DFT results

| Crystal | Space group | System | Theory | Magnetic-ion share of the DMFT DOS at the gap edge where that share is smaller (0 if gapless or if a wide band sets the gap) [%] | Electronic heat capacity coefficient by DMFT [mJ/(mol K²)] |
|---|---|---|---|---|---|
| Ni2Pd3 | P4/nmm | double counting: fixed, bands: r2scan, kelvin: 600 | r²SCAN+DMFT at 600 K with a fixed double counting | 0.00 | 40 |